First-principles data

Q: What does r2SCAN+rVV10 give for YBiCl6 (space group C2)?
A: The energy above the hull (EAH) is 26 meV atom⁻¹, the E_coh is 3.79 eV/atom, the D_calc is 3.48 g/cm3 and the DFT+SOC formation energy is -1.885 eV/atom.

Q: What does DFT-r2SCAN give for FeKSe3Ti (space group No. 11)?
A: The formation energy per atom is -1.13 eV/atom.

Q: What does r2SCAN and r2SCAN+rVV10 give for niobium oxide trichloride (space group No. 113)?
A: The maximum Pockels coefficient r_max is 0.64 pm/V, the maximum electro-optic figure of merit n³r is 4.68 pm/V and the max. EO figure of merit n³r/εr (εr parallel to the field) is 0.71 pm/V.

Q: What does r2SCAN with HSE06 band edges give for the O vacancy in kyanite (Al2O5Si) (2i site, fractional coordinates 0.44, 0.72, 0.94, growth regime where this defect forms most readily) (remark: further charges may be stable)?
A: The charge-state +2 formation energy (EF at the VB maximum) is -3.88 eV, the charge-state +1 formation energy (EF at the VB maximum) is -1.21 eV and the charge-state 0 formation energy (EF at the VB maximum) is 2.09 eV.

Task: estimate the a dielectric-dependent hybrid+SOC result for the YLu0.75In0.25O3/SrTiO3 heterojunction (substrate: KTaO3(001)).
Answer: Ev(YIn0.25Lu0.75O3) - Ev(SrTiO3) -0.112 eV, calculated band gap of YLu0.75In0.25O3 5.925 eV and calculated band gap of SrTiO3 3.371 eV

Q: What does DFT-r2SCAN give for Ni as a dilute alloying solute in C16 copper dialuminide (remark: it replaces Cu; with a chemical potential of -0.48 eV for the replaced atom)?
A: The ΔH_sol (elemental solute reference) is -1.38 eV.

Q: What does r2SCAN+rVV10 with HSE06 band edges give for SiTe2 (0001) on CaZrO3 (001) (remark: this method failed a lab check: a barrier's change between two metals on one substrate)?
A: The n-SBH is 3.64 eV and the p-SBH is 1.99 eV.

Q: What does r2SCAN+rVV10 give for Cu2InGaTe4 (space group I-4)?
A: The magnitude of e²qQ/h at the Ga site is 2.04 MHz, the maximum gallium nuclear quadrupole resonance (NQR) frequency is 1.02 MHz, the main component Vzz of the EFG tensor at Te is -25.5 ×10²¹ V/m² and the Te quadrupolar asymmetry parameter ηQ is 0.69.

Q: What does r2SCAN+rVV10 give for C10H22N4S2 (space group P21/c)?
A: The electron effective mass m* is 1.70 m_e.

Q: What does DFT-PBEsol give for C6Nb5Ta (space group No. 155) (-1% isotropic strain within the (0001) plane)?
A: The V/N is 12.7 Å³ per atom.

Q: What does DFT-r2SCAN give for Ni15SnZn4 (space group No. 123)?
A: The N(EF) is 0.65 per eV per atom.

Task: estimate the r2SCAN+rVV10 result for CrB (010) on BaF2 (111) (remark: this method failed a lab check: work of separation).
Answer: separation work 0.686 J/m^2